When In$_{3}$GaTeSe$_{3}$ (P3m1) is calculated with PET-MAD-S 1.6+D3(BJ) (machine-learned potential), the enthalpy of formation is -0.61 eV per atom.
When an ultrathin sheet of MnFeCl$_{4}$ (manganese iron chloride) (C2/m) (1L) is calculated with rev-vdW-DF2, the energy of cleavage is 0.22 J/m^2.
When calcite-type GaBO$_{3}$ (R$\bar{3}$c) is calculated with GGA-PBEsol (remark: without LO-TO splitting), the maximum zone-center phonon frequency (no LO-TO splitting) is 1232 cm-1.
When Th2O2SeS (P4/nmm) (temperature: 300) is calculated with r²SCAN, the 4-phonon to total scattering rate ratio for heat-carrying modes (phonon BTE, r2SCAN, 300 K) is 4 % and the Λ at κ$_{cum}$/κ$_{L}$ = 0.5 (r2SCAN phonon BTE, 300 K) is 25.2 nm.
When TiAlN$_{2}$ (titanium aluminum nitride) (P4/nmm) is calculated with GGA-PBE, the calculated band gap is 0.00 eV.
We ran r²SCAN on TaVN$_{2}$ (tantalum vanadium nitride) (P$\bar{6}$m2) and found that its lowest zone-center optical phonon frequency (negative if imaginary) is 172.0 cm-1, its basal-plane ρ$_{e}$-ph at 300 K is 28.41 μΩ cm, its e-ph resistivity at 300 K (I ∥ c) is 24.17 μΩ cm, its λ$_{e}$-ph is 0.214 and its mean free path of electrons at 300 K is 10.62 nm.
When rock-salt MgSe (Fm-3m) is calculated with GGA-PBE (remark: without LO-TO splitting), the maximum zone-center phonon frequency (no LO-TO splitting) is 174 cm-1.
We ran GGA-PBEsol on Mo3Al (Pm-3m) and found that its mean atomic volume is 15.1 Å³/atom.
When SnS, doped with 10^18.75 cm⁻³ Tl, grown at 300 °C with anion share 1 is calculated with r2SCAN, the log₁₀ of the hole density in cm⁻³ is 19.47, the log10 of the solubility limit in cm⁻³ is 19.92 and the supersaturation expressed as a chemical potential difference is -0.208 eV.
When BaHgO$_{2}$ (barium mercury oxide) (R$\bar{3}$m) is calculated with r²SCAN, the lowest zone-center optical phonon frequency (negative if imaginary) is 75.61 cm-1.
We ran r2SCAN+rVV10 on half-Heusler LiCdAs (F-43m) and found that its bulk modulus is 55 GPa.
We ran PBEsol with the coupling to phonons on Zr$_{3}$AlH (zirconium aluminum hydride) (Pm$\bar{3}$m) and found that its electronic specific heat coefficient γ is 12.89 mJ/(mol K²).
When the Hf-Co-Ga compound HfCoGa$_{5}$ (P4/nmm) is calculated with r²SCAN, the magnetic moment per atom is 0.10 μB/atom.
When ordered Mg$_{0.75}$Zn$_{0.25}$S (P$\bar{4}$3m) is calculated with GLLB-SC, the calculated band gap is 5.25 eV.
When the La-Yb-Th compound La$_{2}$YbTh$_{2}$ (R$\bar{3}$m) (pair: La Th) is calculated with PET-OMATPES scaled to r2SCAN, in a cluster expansion on structures that the potential relaxed and DFT didn't, the critical temperature for disordering from a machine-learned interatomic potential's cluster expansion, scaled to density functional theory is 697 K, the complete disordering temperature (MLIP-based cluster expansion, scaled to DFT) is 3939 K, the degree of antisite disorder at T = 1000 K from an ML-potential cluster expansion rescaled to DFT is 27.8 % and the DFT-scaled ordering energy (ML potential cluster expansion) is 36 meV/atom.
We ran r²SCAN on NaCaN (sodium calcium nitride) (P4/nmm) and found that its crystal density is 2.86 g cm⁻³, its E$_{hull}$ (compound itself excluded from the hull) is 255 meV/atom and its crystal binding energy relative to isolated atoms is 2.97 eV per atom.
When SrLaCoO$_{4}$ (strontium lanthanum cobalt oxide) (P2$_{1}$) is calculated with r2SCAN+U, the enthalpy of formation is -2.71 eV per atom.
When FeSBr (Pca2$_{1}$) is calculated with r2SCAN+rVV10, the magnetic moment per atom is 0.00 μB/atom.
We ran r²SCAN on LuB6 (Pm-3m) and found that its crystal density is 5.92 g cm⁻³, its E$_{hull}$ (compound itself excluded from the hull) is 100 meV/atom, its crystal binding energy relative to isolated atoms is 6.26 eV per atom and its density of states at the Fermi level is 0.11 per eV per atom. Experimentally, it has a density of 5.701 g/cm³ (X-ray density).
We ran GGA-PBEsol on Lu$_{3}$TiH$_{8}$ (lutetium titanium hydride) (Pm$\bar{3}$m) (remark: doubtful) and found that its mixing enthalpy with respect to Fm$\bar{3}$m LuH$_{2}$ and Fm$\bar{3}$m TiH$_{2}$ is 16.95 meV/atom.
When NaBiZrTiO$_{6}$ (Cm) is calculated with PBEsol+U (remark: doubtful), the harmonic average of the effective mass of holes over crystal directions is 1.742 m_0.
When CaRe2O8 (P-3m1) is calculated with HSE06, the magnetic moment per atom is 0.00 μB/atom.
We ran GGA-PBE on Cu$_{2}$In$_{2}$SnSb (copper indium tin antimonide) (P$\bar{4}$m2) and found that its near-Fermi-level density of states (DOS, window half-width ≈ 0.2 eV) is 0.332 states/eV per atom.
We ran PET-OMat-S (machine-learned potential) on the Rh-Cu-In compound RhCuIn$_{2}$ (P4/mmm) and found that its mean atomic volume is 17.1 Å³/atom.